First-principles data

1. In4AsP3 [P-43m]: GFN1-xTB (tight binding) volume of the unit cell 215.3 Å³, number of formula units Z 1, volume per atom 26.92 Å³
2. YSi2 [P6/mmm]: PET-OMat-S (machine-learned potential) volume of the unit cell (Z = 1) 57.41 Å³
3. KCsNO8I [I-4m2]: MACE-MPA-0 (machine-learned potential) volume of the unit cell 498.0 Å³, number of atoms in the cell 24
4. NbTiZr2Si4 [Pm]: PET-MAD-S 1.6 (machine-learned potential) volume of the unit cell 130.6 Å³, number of atoms in the cell 8
5. TaTi2O6 [C2/m]: r2SCAN+U volume of the unit cell (Z = 2) 192.6 Å³
6. Pd2CaAsP [I4mm]: DFT-r2SCAN volume of the unit cell (10 atoms) 177.8 Å³
7. SrSbS2Cl [C2/m]: PET-MAD-S 1.6 (machine-learned potential) volume of the unit cell 586.9 Å³, number of atoms in the cell 20, volume per atom 29.34 Å³
8. Zn3BeTe4 [R3m]: DFT-PBEsol volume of the unit cell (hexagonal axes) 634.6 Å³, number of formula units Z 3
9. PdSeTe [P3m1]: r2SCAN+rVV10 volume of the unit cell (3 atoms) 66.11 Å³
10. Cd9InSb2 [P-3m1]: MACE-MPA-0 (machine-learned potential) volume of the unit cell 298.3 Å³, number of atoms in the cell 12, volume per atom 24.86 Å³
11. Mo3SiGe5 [C2]: vdW-DF3-opt1 volume of the unit cell (18 atoms) 265.8 Å³
12. AgCuScNaCl6 [R3]: AM05 volume of the unit cell (hexagonal axes) 684.1 Å³, number of atoms in the cell 30
13. Ge3SO6 [P21/m]: rev-vdW-DF2 volume of the unit cell 280.2 Å³, number of formula units Z 2
14. Zr4SiN2 [Cmcm]: DFT-PBEsol volume of the unit cell (Z = 4) 419.7 Å³, volume per atom 14.99 Å³
15. BiInS2 [P-6m2]: DFT-PBEsol volume of the unit cell 111.5 Å³, number of formula units Z 1
16. AlInAsSb [Pmm2]: PET-OMat-S (machine-learned potential) volume of the unit cell 118.7 Å³, number of formula units Z 1, volume per atom 29.68 Å³